{"compound": "Cu1 Ga1 Mg1", "space_group": "I4mm, #107", "method": "DFT (PBEsol)", "resistivity times mean free path, ρλ (in the basal plane) [10⁻¹⁶ Ω m²]": 9.022, "resistivity times mean free path, ρλ (along c) [10⁻¹⁶ Ω m²]": 9.498}
{"compound": "AuZn2Al", "space_group": "I-4m2", "method": "DFT (PBEsol)", "resistivity times mean free path, ρλ (in the basal plane) [10⁻¹⁶ Ω m²]": 7.093, "resistivity times mean free path, ρλ (along c) [10⁻¹⁶ Ω m²]": 6.213}
{"compound": "La1 P2 Rh1 Ru1", "space_group": "I-4m2, #119", "method": "DFT (PBEsol)", "resistivity times mean free path, ρλ (in the basal plane) [10⁻¹⁶ Ω m²]": 20.57, "resistivity times mean free path, ρλ (along c) [10⁻¹⁶ Ω m²]": 15.74, "Poisson's ratio (Hill average)": 0.290, "longitudinal speed of sound in a polycrystal [km/s]": 5.167, "transverse speed of sound in a polycrystal [km/s]": 2.810, "elastic Debye temperature [K]": 361.3}
{"compound": "Ga3 Ir1 Rh2", "space_group": "P4/mmm, #123", "method": "DFT (PBEsol)", "resistivity times mean free path, ρλ (in the basal plane) [10⁻¹⁶ Ω m²]": 16.14, "resistivity times mean free path, ρλ (along c) [10⁻¹⁶ Ω m²]": 19.29, "Poisson's ratio (Hill average)": 0.360, "longitudinal speed of sound in a polycrystal [km/s]": 5.028, "transverse speed of sound in a polycrystal [km/s]": 2.354, "elastic Debye temperature [K]": 331.1}
{"compound": "L11 PdAg", "space_group": "R-3m, #166", "method": "optB88-vdW", "resistivity times mean free path, ρλ (in the basal plane) [10⁻¹⁶ Ω m²]": 8.084, "resistivity times mean free path, ρλ (along c) [10⁻¹⁶ Ω m²]": 13.59}
{"compound": "Ag1 Al1 Cu2", "space_group": "P4mm, #99", "method": "r2SCAN meta-GGA", "resistivity times mean free path, ρλ (in the basal plane) [10⁻¹⁶ Ω m²]": 8.320, "resistivity times mean free path, ρλ (along c) [10⁻¹⁶ Ω m²]": 8.931}
{"compound": "Hf2 Ni1 Ti1", "space_group": "P4mm, #99", "method": "r2SCAN meta-GGA", "resistivity times mean free path, ρλ (in the basal plane) [10⁻¹⁶ Ω m²]": 11.06, "resistivity times mean free path, ρλ (along c) [10⁻¹⁶ Ω m²]": 12.19}